Computed values

crystal; space group; functional; result
RhP; P63/mmc; MACE-MPA-0 (machine-learned potential); conventional cell volume (4 atoms) 59.30 Å³
Cs₂ZnF₅; P4/mmm; SevenNet-l3i5 (machine-learned potential); "conventional cell volume (Z = 1) 182.1 Å³; volume per atom 22.76 Å³"
Ba₃SrH₆N₂Se₁₂; P-6; r2SCAN+D3(BJ); conventional cell volume (24 atoms) 560.8 Å³
Ge₃Sb₂S₃Te₃; Cm; r²SCAN; "conventional cell volume 625.9 Å³; number of formula units Z 2"
CsTlY₂S₄; P-6m2; r2SCAN+rVV10; conventional cell volume (Z = 1) 217.0 Å³
Hf₂FeCo₅B₂; P4/mbm; r²SCAN; conventional cell volume (Z = 2) 226.0 Å³
PbSn₄Se₅; I4/mmm; vdW-DF; conventional cell volume (20 atoms) 621.3 Å³
Ru₂Co₃Si₁₀; R-3m; PET-OMat-S (machine-learned potential); "conventional cell volume (hexagonal axes) 620.8 Å³; number of atoms in the cell 45; volume per atom 13.80 Å³"
wurtzite AlN; P63mc; HSE06; conventional cell volume (4 atoms) 41.48 Å³
HfTa₂C₃; P-3m1; r²SCAN; "conventional cell volume 69.12 Å³; number of formula units Z 1; volume per atom 11.52 Å³"
Na₂HgSnCl₆; R3; GGA-PBEsol; "conventional cell volume (hexagonal axes, 30 atoms) 786.0 Å³; volume per atom 26.20 Å³"
karrooite (MgTi₂O₅); Cmcm; r2SCAN+rVV10; "conventional cell volume 360.8 Å³; number of atoms in the cell 32"
gamma-Si₃N₄; -; GGA-PBEsol; conventional cell volume (Z = 8) 465.4 Å³
Ba5Ga5Al; P-6m2; r²SCAN; "conventional cell volume 348.2 Å³; number of atoms in the cell 11"
Cd₂Zn₄S₃Se₃; Cm; r²SCAN; "conventional cell volume 551.3 Å³; number of formula units Z 2"
InCoS₂; R-3m; mBEEF; "conventional cell volume (hexagonal axes) 222.3 Å³; number of formula units Z 3; volume per atom 18.52 Å³"